Within DFT-LDA, ordered Sn0.375Si0.125Ge0.5 (space group P3m1, #156) is found to have a volume of the unit cell (8 atoms) of 211.9 Å³. Within r²SCAN, ordered InAs0.75P0.25 (space group Cm, #8) is found to have a volume of the unit cell of 444.5 Å³ and a number of atoms in the cell of 16. Within r²SCAN, Y2CoP (space group P63/mmc, #194) is found to have a volume of the unit cell of 179.4 Å³ and a number of atoms in the cell of 8. In3Te (space group P4/mmm, #123) was studied in GGA-PBEsol, where its volume of the unit cell equals 109.1 Å³ and its number of formula units Z equals 1. Within r²SCAN, Sc2W3N6 (space group P63/mcm, #193) is found to have a volume of the unit cell (Z = 2) of 237.4 Å³. Within DFT-LDA, NbWAsP (space group Imm2, #44) is found to have a volume of the unit cell of 124.5 Å³ and a number of formula units Z of 2. Within r²SCAN, In4GeS4 (space group Pa-3, #205) is found to have a volume of the unit cell of 1863 Å³ and a number of formula units Z of 8. Within GGA-PBEsol, TaSbO5 (space group P2/m, #10) is found to have a volume of the unit cell of 170.8 Å³ and a number of atoms in the cell of 14. Within r2SCAN+U+rVV10, KNa3Ni8Co4O16 (space group Cmmm, #65) is found to have a volume of the unit cell of 595.2 Å³ and a number of atoms in the cell of 64. Within r2SCAN+rVV10, AlSCl (space group Pmn21, #31) is found to have a volume of the unit cell (Z = 2) of 140.8 Å³. NbRh (space group Pmma, #51) was studied in HSE, where its volume of the unit cell equals 185.0 Å³, its number of formula units Z equals 6 and its volume per atom equals 15.42 Å³. Within MACE-MPA-0 (machine-learned potential), LiCdSn (space group P63/mmc, #194) is found to have a volume of the unit cell of 136.5 Å³ and a number of formula units Z of 2. Cs2PtF4Cl2 (space group I4/mmm, #139) was studied in GGA-PBEsol, where its volume of the unit cell equals 406.2 Å³ and its number of formula units Z equals 2. Within HSE, BeZn4SSe4 (space group R3m) is found to have a volume of the unit cell (hexagonal axes) of 638.4 Å³ and a number of atoms in the cell of 30. Within r²SCAN, Np2PON (space group P3m1, #156) is found to have a volume of the unit cell of 84.40 Å³ and a number of formula units Z of 1. URh2Ge2 (space group I4/mmm) was studied in r²SCAN, where its volume of the unit cell equals 176.7 Å³ and its number of formula units Z equals 2.